Calculated properties

When ZnAl5 (space group P-1) is calculated with PBEsol, the unit cell volume (6 atoms) is 95.49 Å³.
We ran r²SCAN on tetragonal Sc$_3$Rh$_5$Si$_2$ (space group P4/mbm, #127) and found that its unit cell volume is 311.6 Å³, its number of atoms in the cell is 20 and its volume per atom is 15.58 Å³.
We ran r2SCAN+D4 on triclinic PtXeF$_6$ (space group P$\bar{1}$, #2) and found that its unit cell volume is 269.8 Å³ and its number of formula units Z is 2.
We ran r²SCAN on trigonal Ba$_2$H$_3$I (space group P$\bar{3}$m1, #164) and found that its unit cell volume is 142.7 Å³ and its number of formula units Z is 1.
We ran AM05 on rhombohedral Li$_4$In$_2$GaSb (space group R$\bar{3}$m, #166) and found that its unit cell volume (hexagonal axes, 24 atoms) is 444.7 Å³.
When monoclinic Pt$_2$Co$_3$Ni$_3$ (space group C2/m, #12) is calculated with MACE-MPA-0 (machine-learned potential), the unit cell volume is 198.3 Å³ and the number of atoms in the cell is 16.
We ran SevenNet-0 (machine-learned potential) on orthorhombic MnCoPtNi (space group Pmmm, #47) and found that its unit cell volume (4 atoms) is 49.94 Å³.
When InAl3P2SbAs (space group Cm) is calculated with PBE0, the unit cell volume is 388.9 Å³ and the number of atoms in the cell is 16.
We ran r²SCAN on AgVF6 (space group C2/m) and found that its unit cell volume (Z = 2) is 230.4 Å³.
We ran rev-vdW-DF2 on tetragonal KBH$_4$ (space group P4$_2$/nmc, #137) and found that its unit cell volume (12 atoms) is 141.5 Å³.
We ran MACE-MPA-0 (machine-learned potential) on orthorhombic MgMn$_3$F$_8$ (space group Immm, #71) and found that its unit cell volume (Z = 2) is 321.7 Å³.
We ran PET-OMat-S (machine-learned potential) on cubic CuSn$_3$ (space group Pm$\bar{3}$m, #221) and found that its unit cell volume is 95.35 Å³ and its number of formula units Z is 1.
When CaPdZn2 (space group Cmcm) is calculated with r²SCAN, the unit cell volume is 299.7 Å³ and the number of atoms in the cell is 16.
When wurtzite-stannite ZnCu2GeS4 (space group Pmn2_1) is calculated with PBEsol, the unit cell volume is 291.1 Å³ and the number of atoms in the cell is 16.
When α-quartz SiO$_2$ is calculated with PBEsol, the unit cell volume is 116.1 Å³ and the number of formula units Z is 3.
When tetragonal BeCdSn$_2$As$_4$ (space group I$\bar{4}$2m, #121) is calculated with PBEsol, the unit cell volume is 394.3 Å³ and the number of formula units Z is 2.
When BaF2 (space group P4/nmm) is calculated with HISS, the unit cell volume (6 atoms) is 108.8 Å³.
We ran BEEF-vdW on monoclinic SrMg$_2$Zn$_2$ (space group C2/m, #12) and found that its unit cell volume is 258.5 Å³ and its number of formula units Z is 2.
We ran PBEsol on orthorhombic TaP$_2$ (space group Immm, #71) and found that its unit cell volume (Z = 4) is 189.1 Å³.
We ran PBE on FeB-type ZrGe and found that its unit cell volume is 151.5 Å³, its number of atoms in the cell is 8 and its volume per atom is 18.94 Å³.
When trigonal CoAs$_2$O$_6$ (space group P$\bar{3}$1m, #162) is calculated with r²SCAN (remark: not the ground state), the unit cell volume is 88.84 Å³ and the number of atoms in the cell is 9.
When tetragonal MnFeCo$_6$ (space group P4/mmm, #123) is calculated with PBE, the unit cell volume is 88.25 Å³ and the number of formula units Z is 1.
We ran r²SCAN on Ca2RuN2 (space group I4/mmm) and found that its unit cell volume (Z = 2) is 160.2 Å³ and its volume per atom is 16.02 Å³.
When trigonal CdZn$_2$SeTe$_2$ (space group P3m1, #156) is calculated with PET-OMAD-S (machine-learned potential), the unit cell volume (Z = 1) is 168.6 Å³.
We ran optB88-vdW on monoclinic Ge$_2$P$_3$N (space group P2$_1$, #4) and found that its unit cell volume (12 atoms) is 210.5 Å³.
When trigonal BaLuPd$_2$P$_2$ (space group P$\bar{3}$m1, #164) is calculated with PBEsol, the unit cell volume is 122.2 Å³ and the number of atoms in the cell is 6.
When hexagonal La$_2$SnN$_2$S$_2$ (space group P$\bar{6}$m2, #187) is calculated with PET-OMAD-S (machine-learned potential), the unit cell volume (7 atoms) is 140.8 Å³.
We ran r²SCAN on tetragonal ZnIn$_2$GeN$_4$ (space group I$\bar{4}$2m, #121) and found that its unit cell volume is 214.1 Å³ and its number of atoms in the cell is 16.
When orthorhombic TiSi (space group Cmmm, #65) is calculated with LDA, the unit cell volume is 55.39 Å³ and the number of atoms in the cell is 4.
We ran r2SCAN+D3(BJ) on tetragonal Ca$_3$CuN$_2$O (space group P4/mmm, #123) and found that its unit cell volume is 102.3 Å³ and its number of atoms in the cell is 7.
We ran SevenNet-0 (machine-learned potential) on rhombohedral Ga$_3$AlP$_2$Sb$_2$ (space group R3m, #160) and found that its unit cell volume (hexagonal axes) is 603.5 Å³ and its number of formula units Z is 3.
When orthorhombic MnAu$_2$Zn$_8$ (space group Immm, #71) is calculated with r²SCAN, the unit cell volume (Z = 2) is 331.8 Å³.